Calculated properties

DFT-HSE06 gives the Fe_Si defect in amorphous Hf16.67Si16.67O66.67 (mean of the individual site values) (remark: this method missed its lab check; a learned potential made the glass) a vertical trap level above the valence band edge for q = +1 → 0 of 2.68 eV, a vertical trap depth below the conduction band edge for q = +1 → 0 of 3.26 eV, a vertical trap level above the valence band edge for q = 0 → -1 of 3.09 eV, a vertical trap depth below the conduction band edge for q = 0 → -1 of 2.85 eV, a vertical trap level above the valence band edge for q = -1 → 0 of 0.28 eV and a vertical trap depth below the conduction band edge for q = -1 → 0 of 5.67 eV.
DFT-HSE06 predicts that the Co_W defect in amorphous W25O75 (mean of the individual site values) (remark: this method missed its lab check; a learned potential made the glass) has a vertical trap level above the valence band edge for q = -3 → -4 of 3.81 eV, a vertical trap depth below the conduction band edge for q = -3 → -4 of -0.02 eV, a vertical trap level above the valence band edge for q = -4 → -3 of 1.42 eV and a vertical trap depth below the conduction band edge for q = -4 → -3 of 2.38 eV.
DFT-HSE06 gives a Sr-on-Zn substitution in amorphous indium-gallium-zinc-oxygen (14.3 at.% In, 14.3 at.% Ga, 14.3 at.% Zn and 57.1 at.% O) (average over sites) (remark: this method missed its lab check; a learned potential made the glass; only 2 of 6 sites gave a value) a vertical trap level above the valence band edge for q = +1 → 0 of 1.99 eV and a vertical trap depth below the conduction band edge for q = +1 → 0 of 0.75 eV.
DFT-HSE06 predicts that the Cl_i defect in amorphous Si40N40O20 (mean of the individual site values) (remark: this method missed its lab check in oxides; a learned potential made the glass; only 1 of 6 sites gave a value) has a vertical trap level above the valence band edge for q = 0 → +1 of -0.82 eV, a vertical trap depth below the conduction band edge for q = 0 → +1 of 5.53 eV, a vertical trap level above the valence band edge for q = -1 → 0 of 0.88 eV and a vertical trap depth below the conduction band edge for q = -1 → 0 of 3.75 eV.